Simulation summary

Formula; Space group; System; Functional; Calculated energy gap [eV]
MgCdS2; R-3m; -; HSE; 2.4
In3Ga2P5; P4/mmm; -; WC; 0.0
La4Mn3TiO12; P-1; -; HSE; 1.4
GaAlSb2; R3m; -; HSE; 1.1
SbNSe; P21/c; -; HSE; 1.8
PdPt2Sb2; R-3m; uniaxial ε_[1-100] = +2%, ε⊥ = 0; GGA-PBEsol; 0.0
Cs6Ni5F16; Cmce; -; HSE; 6.2
Rb2BeGeO4; Fddd; -; r²SCAN; 4.4
CoPtAg2Al4; P4mm; -; PBEsol+SOC; 0.0
potassium monosilicide; P-43n; -; HSE; 1.8
Cs3NaCr2Br9; P-3m1; -; HSE; 0.4
Li2PtCl6; Fm-3m; -; DD-RSH-CAM; 4.4